First-principles data

Ta₂PtSi₂ (Immm, #71) by PET-OMat-S (machine-learned potential) -> conventional cell volume (Z = 2) 153.9 Å³, volume per atom 15.39 Å³
AgGaS2 (Amm2) by DFT (r2SCAN) -> conventional cell volume 691.9 Å³, number of atoms in the cell 32, volume per atom 21.62 Å³
InI (Cmcm, #63) by PET-OMAD-S (machine-learned potential) -> conventional cell volume 276.0 Å³, number of atoms in the cell 8
Sc₂O₃ (C2/m, #12) by PET-OMAD-S (machine-learned potential) -> conventional cell volume 237.2 Å³, number of atoms in the cell 20
BaYAgS₂Se (Cmcm, #63) by r²SCAN+rVV10+SOC -> conventional cell volume 605.1 Å³, number of atoms in the cell 24
NiAs-type AuSn by SCAN -> conventional cell volume 89.40 Å³, number of formula units Z 2
LiSrSCl (P4/mmm, #123) by DFT (r2SCAN) -> conventional cell volume (4 atoms) 97.88 Å³, volume per atom 24.47 Å³
LaPdAl (C2/m, #12) by hybrid DFT (HSE06) -> conventional cell volume (Z = 4) 278.8 Å³
ScZr2Au3Al3 (Amm2) by DFT (PBEsol) -> conventional cell volume (Z = 2) 327.0 Å³
Ti₂Se₃ (R3̄c, #167) by MACE-MPA-0 (machine-learned potential) -> conventional cell volume (hexagonal axes, 30 atoms) 628.2 Å³
RbNaTlSe₂ (C2/m, #12) by r²SCAN+rVV10 -> conventional cell volume (Z = 4) 678.6 Å³, volume per atom 33.93 Å³
CoVSi₂ (P4/mmm, #123) by PET-OMat-S (machine-learned potential) -> conventional cell volume (4 atoms) 47.30 Å³
H₂MnO₂ (C2/m, #12) by rev-vdW-DF2 -> conventional cell volume (Z = 2) 87.78 Å³
Hf₂InC MAX phase by PET-OMAD-S (machine-learned potential) -> conventional cell volume 137.7 Å³, number of atoms in the cell 8, volume per atom 17.21 Å³
WTe₂ (P6̄m2, #187) by r²SCAN+rVV10 -> conventional cell volume 84.87 Å³, number of atoms in the cell 3
CaSi₂ (Fm3̄m, #225) by DFT (r2SCAN) -> conventional cell volume 290.5 Å³, number of formula units Z 4
Pt₆GeSi₂ (P6̄, #174) by DFT (r2SCAN) -> conventional cell volume 133.8 Å³, number of formula units Z 1
Sn₄H₈N₂S₂ (C2/c, #15) by r²SCAN+rVV10 -> conventional cell volume (Z = 4) 1045 Å³
PaScTc₂ (Fm3̄m, #225) by DFT (r2SCAN) -> conventional cell volume (Z = 4) 293.6 Å³
Mg₃Zn₃Se₅Te (P3m1, #156) by PBEsol0+SOC -> conventional cell volume 300.0 Å³, number of atoms in the cell 12, volume per atom 25.00 Å³
Cu₂BiMnSe₄ (I4̄2m, #121) by MACE-MPA-0 (machine-learned potential) -> conventional cell volume 407.6 Å³, number of atoms in the cell 16, volume per atom 25.47 Å³
dolomite-type SrSn(BO₃)₂ (R3̄, #148) by DFT (r2SCAN) -> conventional cell volume (hexagonal axes) 357.6 Å³, number of formula units Z 3
HfTi3O8 (C2/m) by SevenNet-l3i5 (machine-learned potential) -> conventional cell volume 268.5 Å³, number of formula units Z 2, volume per atom 11.19 Å³
ordered Ta₀.₅Nb₀.₅MoP₂ (P3m1, #156) by SevenNet-l3i5 (machine-learned potential) -> conventional cell volume (8 atoms) 123.0 Å³
Zr6Fe7 (R-3m) by DFT (PBEsol) -> conventional cell volume (hexagonal axes, 39 atoms) 589.7 Å³
Am2Bi (I4/mmm) by r²SCAN+rVV10 -> conventional cell volume (Z = 4) 386.0 Å³
rock-salt HgTe by DFT (LDA) -> conventional cell volume 210.9 Å³, number of atoms in the cell 8
GeHf₂O₆ (C2, #5) by MACE-MPA-0 (machine-learned potential) -> conventional cell volume (18 atoms) 313.2 Å³, volume per atom 17.40 Å³
C₃H₃N₃S₃ (P1̄, #2) by DFT (LDA) -> conventional cell volume 574.4 Å³, number of formula units Z 4
Ta₂Ni₃Ir (R3̄m, #166) by vdW-DF-C09 -> conventional cell volume (hexagonal axes) 239.6 Å³, number of atoms in the cell 18
CoCu (P3̄m1, #164) by MEAM (force field) -> conventional cell volume (4 atoms) 45.92 Å³, volume per atom 11.48 Å³
HfZrC2 (R-3m) by rev-vdW-DF2 -> conventional cell volume (hexagonal axes) 301.6 Å³, number of formula units Z 6, volume per atom 12.57 Å³